Computed values

* Au2AlSn in No. 11: r²SCAN stiffness coefficient c11 131 GPa, stiffness coefficient c12 106 GPa, stiffness coefficient c13 73.9 GPa, stiffness coefficient c22 136 GPa, stiffness coefficient c23 81.8 GPa, stiffness coefficient c33 108 GPa
* AgAu2 in No. 71: r²SCAN stiffness coefficient c44 37.1 GPa, stiffness coefficient c55 14.1 GPa, stiffness coefficient c66 35.0 GPa
* YFeSi2 in No. 11: r²SCAN stiffness coefficient c46 -2.7 GPa
* Mg3Pd3Zn2 in No. 71: r²SCAN stiffness coefficient c11 124 GPa, stiffness coefficient c12 96.1 GPa, stiffness coefficient c13 87.1 GPa, stiffness coefficient c22 141 GPa, stiffness coefficient c23 66.8 GPa, stiffness coefficient c33 153 GPa